Calculated properties

Ge$_9$Se$_2$ (No. 164) by r²SCAN+rVV10 => bulk modulus 67 GPa
LiUI6 (P-31m) by r²SCAN+rVV10 => n-type DOS effective mass 9.5 m_0, effective DOS N$_c$ (T = 300 K) 7.4e+20 cm^-3, energy separation to the next conduction band of the same spin 0.00 eV, m$_h$* 1.2 m_0, m$_h$* (DOS) 1.9 m_0, effective density of states in the valence band at 300 K 6.5e+19 cm^-3